Computed values

crystal & space group & functional & volume of the conventional unit cell (Z = 2) [Å³] \\
\hline
CdIrBr6 & C2/m & r²SCAN+rVV10 & 518.4 \\